Calculated properties

Ta₅W₄(110) surface [I4/mmm] by r²SCAN+rVV10 => surface energy 3.25 J m⁻²
Cr3Si-type Zr₃Hg(210) surface by r²SCAN => surface energy 1.88 J m⁻²
BeZnGe₂As₄(211) surface [I4̄] by r²SCAN => surface energy 0.83 J m⁻²
MgCdHg₂Te₄(112̄0) surface [R3m], 9.2 Å film by HSE => surface energy 0.20 J m⁻²
BiZrO4 [P-1], (001) surface, ending in O over BiO by r²SCAN => surface energy 0.86 J m⁻²
Co2ZrAl [Fm-3m], (110) surface by r²SCAN => surface energy 2.22 J m⁻²
Na₃CrO₄(100) surface [I4̄2m], 10.0 Å film by PET-OMat-S (machine-learned potential) => surface energy 0.65 J m⁻²
Nb₁₂RhGe₃(100) surface [Fm3̄] by r²SCAN => surface energy 2.18 J m⁻²
CdInPS(112̄0) surface [R3m] by r²SCAN => surface energy 0.58 J m⁻²
Ti₆In₂O(221̄) surface [C2/m] by r²SCAN => surface energy 1.64 J m⁻²
Sr₅In₂P₆(010) surface [Pbam], P-terminated, with Sr, In and P beneath by r²SCAN+rVV10 => surface energy 1.09 J m⁻²
MgBe(SeO₄)₂(100) surface [P4̄] by r²SCAN => surface energy 0.48 J m⁻²